We ran r2SCAN with HSE06 band edges on interstitial H in Ag2GeS3 (space group Cmc21) (in the growth that favours it most) and found that its energy of defect formation with the Fermi level at the gap centre is 1.07 eV.

We ran r2SCAN with HSE06 band edges on Cl substituting for O in rhombohedral Ti$_{3}$W(PO$_{4}$)$_{6}$ (space group R3) (Wyckoff position 9b at (0.18, 0.72, 0.83), most favourable chemical potential limit for the defect) (remark: further charges may be stable) and found that its energy of defect formation with the Fermi level at the gap centre is 0.87 eV.

We ran r2SCAN+rVV10 with HSE06 band edges on F on Se's site in Mg4Se3S (space group Pmn21) (site 4b at 0.25 0.33 0.12, in the growth that favours it most) and found that its energy of defect formation with the Fermi level at the gap centre is 0.99 eV.

We ran r2SCAN with HSE06 band edges on Co substituting for Cu in monoclinic CuInSeS (space group Cc) (at the defect's most favorable μ limit) (remark: further charges may be stable) and found that its energy of defect formation with the Fermi level at the gap centre is 0.07 eV.